With DFT-HSE06, we obtain for triclinic CsAs3O6 [P-1] a unit-cell volume (Z = 4) of 823.6 Å³.

With DFT (LDA), we obtain for rhombohedral TlScO2 [R-3m] a unit cell volume (hexagonal axes) of 166.4 Å³ and a number of atoms in the cell of 12.

With DFT-r2SCAN, we obtain for cubic ReBe5 [F-43m] a unit-cell volume (Z = 4) of 216.0 Å³.

With PBE+D3(BJ), we obtain for trigonal Zn2Au2O5 [P-3m1] a conventional cell volume (Z = 1) of 105.5 Å³.

With vdW-DF3-opt2, we obtain for orthorhombic La2ZrS5 [Pnma] a cell volume V of 689.0 Å³, a number of formula units Z of 4 and a volume per atom of 21.53 Å³.

Calculations on hexagonal AuCl (gold(I) chloride) [P63mc] with PBE+D3 yield a unit cell volume of 92.19 Å³, a number of atoms in the cell of 4 and a volume per atom of 23.05 Å³.

Calculations on tetragonal AgScO2 [P4/mmm] with PBE+D3(BJ) yield a unit cell volume of 56.00 Å³ and a number of atoms in the cell of 4.

Calculations on HfRu5Si4 [P4/mmm] with HISS yield a volume of the conventional unit cell of 129.3 Å³, a number of formula units Z of 1 and a volume per atom of 12.93 Å³.

Calculations on FePdSi4 [R-3m] with DFT-r2SCAN yield a volume of the unit cell (hexagonal axes) of 254.9 Å³ and a number of formula units Z of 3.

With DFT-r2SCAN, we obtain for rhombohedral Mg2O [R-3m] a unit cell volume (hexagonal axes, 18 atoms) of 239.9 Å³ and a volume per atom of 13.33 Å³.

With DFT-r2SCAN, we obtain for monoclinic BiCd4O(BO3)3 [Cm] a unit cell volume (36 atoms) of 439.9 Å³.

With DFT-PBE, we obtain for Ga [Cmce] a cell volume V of 165.2 Å³ and a number of atoms in the cell of 8.

With DFT-PBEsol, we obtain for rhombohedral Ti2BiAlO6 [R3] a volume of the unit cell (hexagonal axes, 30 atoms) of 328.9 Å³ and a volume per atom of 10.96 Å³.

Calculations on monoclinic CrPt3Se8 [C2/m] with r²SCAN+rVV10 yield a cell volume (24 atoms) of 498.9 Å³.

With PET-OMAD-S (machine-learned potential), we obtain for orthorhombic Ga2SbAs [Cmmm] a cell volume of 431.8 Å³, a number of formula units Z of 4 and a volume per atom of 26.99 Å³.

Calculations on tetragonal K2MgSnO4 [I-4] with DFT-r2SCAN yield a volume of the unit cell (Z = 2) of 269.3 Å³.

Calculations on orthorhombic CsTlI4 [Cmcm] with DFT-PBE yield a cell volume of 1450 Å³, a number of atoms in the cell of 24 and a volume per atom of 60.42 Å³.

With MACE-MPA-0 (machine-learned potential), we obtain for hexagonal SrPtAs [P-6m2] a volume of the unit cell of 71.55 Å³, a number of atoms in the cell of 3 and a volume per atom of 23.85 Å³.

Calculations on NiGa [P213] with DFT-r2SCAN yield a cell volume V of 97.84 Å³, a number of formula units Z of 4 and a volume per atom of 12.23 Å³.

Calculations on MnScGaS4 [Pnma] with DFT-r2SCAN yield a unit cell volume of 577.4 Å³, a number of formula units Z of 4 and a volume per atom of 20.62 Å³.

Calculations on monoclinic BaCaTiSe4 [P21/m] with SevenNet-0 (machine-learned potential) yield a unit cell volume of 415.8 Å³, a number of atoms in the cell of 14 and a volume per atom of 29.70 Å³.

Calculations on tetragonal Ta2V [P4/nmm] with GAM yield a volume of the unit cell (6 atoms) of 101.0 Å³ and a volume per atom of 16.84 Å³.

Calculations on hexagonal KAcTe2 [P63/mmc] with DFT-PBEsol yield a conventional cell volume of 327.3 Å³ and a number of formula units Z of 2.

Calculations on hexagonal La5AuSn3 [P63/mcm] with DFT-r2SCAN yield a cell volume V of 574.7 Å³ and a number of atoms in the cell of 18.

Calculations on SrLaCoO4 [I4mm] with DFT-r2SCAN yield a unit cell volume of 181.3 Å³, a number of atoms in the cell of 14 and a volume per atom of 12.95 Å³.

Calculations on monoclinic Ag2FeF6 [C2/m] with r²SCAN+U yield a unit-cell volume of 245.5 Å³, a number of formula units Z of 2 and a volume per atom of 13.64 Å³.

Calculations on tetragonal In2Ga3Sb5 [I-4m2] with SevenNet-l3i5 (machine-learned potential) yield a unit-cell volume of 649.7 Å³ and a number of atoms in the cell of 20.

With BEEF-vdW, we obtain for tetragonal MgPd3 [I4/mmm] a cell volume of 257.8 Å³, a number of atoms in the cell of 16 and a volume per atom of 16.11 Å³.

With DFT-r2SCAN, we obtain for Mg2ZnS2Se [Cmc21] a cell volume (24 atoms) of 545.0 Å³.

Calculations on orthorhombic Pd4SiGe [Imma] with BEEF-vdW yield a conventional cell volume of 376.1 Å³ and a number of atoms in the cell of 24.

Calculations on monoclinic Ba5ScS6 [C2/m] with r²SCAN+rVV10 yield a cell volume V of 701.8 Å³ and a number of formula units Z of 2.

Calculations on tetragonal Na2GaAlO4 [I-4] with DFT-r2SCAN yield a cell volume V of 199.8 Å³, a number of formula units Z of 2 and a volume per atom of 12.49 Å³.